Calculated properties

r2SCAN with HSE06 band edges gives Si on Ga's site in zinc-blende GaAs (F-43m) (remark: further charges may be stable) a (0/+) defect level below the bottom of the conduction band of 0.01 eV. As measured, GaAs (zincblende, F-43m) has a defect level below the conduction band of 0.0058 eV (for Si, donor, Ga site).